Simulation summary

compound, symmetry, functional, remark, result
Ag₂BeGeS₄, I4̄, DFT (r2SCAN), signs depend on the cell's orientation, ionic Pockels coefficient r41 -1.36 pm/V; ionic Pockels coefficient r63 -1.08 pm/V; ionic Pockels coefficient r13 -0.02 pm/V; ionic Pockels coefficient r51 0.43 pm/V
Ag₂BiAlS₄, Pmn2₁, DFT (r2SCAN), signs depend on the cell's orientation, ionic Pockels coefficient r51 3.77 pm/V; ionic Pockels coefficient r13 0.72 pm/V; ionic Pockels coefficient r42 0.71 pm/V; ionic Pockels coefficient r23 0.17 pm/V; ionic Pockels coefficient r33 1.89 pm/V
In₂S₃, Cmc2₁, r²SCAN and r²SCAN+rVV10, signs depend on the cell's orientation, ionic Pockels coefficient r23 1.69 pm/V; ionic Pockels coefficient r33 -0.77 pm/V; ionic Pockels coefficient r42 0.14 pm/V; ionic Pockels coefficient r51 -0.82 pm/V; ionic Pockels coefficient r13 -0.18 pm/V
Y₃Au₃Sb₄, I4̄3d, DFT (r2SCAN), signs depend on the cell's orientation, ionic Pockels coefficient r41 -0.55 pm/V
AlTa₃(PO₄)₆, R3, DFT (r2SCAN), signs depend on the cell's orientation, ionic Pockels coefficient r33 0.67 pm/V; ionic Pockels coefficient r11 0.51 pm/V; ionic Pockels coefficient r13 -0.41 pm/V; ionic Pockels coefficient r22 -0.24 pm/V; ionic Pockels coefficient r51 -0.02 pm/V; ionic Pockels coefficient r41 -0.14 pm/V
K₅ThF₉, Cmc2₁, DFT (r2SCAN), signs depend on the cell's orientation, ionic Pockels coefficient r33 -0.38 pm/V; ionic Pockels coefficient r13 0.39 pm/V; ionic Pockels coefficient r42 0.15 pm/V; ionic Pockels coefficient r23 0.01 pm/V; ionic Pockels coefficient r51 -0.05 pm/V